Computed values

Compound	Space group	System	Method	Maximum S²σ/τ at 300 K [×10¹⁰ W/(m K² s)]	Maximum S²σ/τ at 600 K [×10¹⁰ W/(m K² s)]	Maximum S²σ/τ at 900 K [×10¹⁰ W/(m K² s)]
NiAs-type BaO	P63/mmc	holes	HSE06 + spin-orbit coupling	40	91	120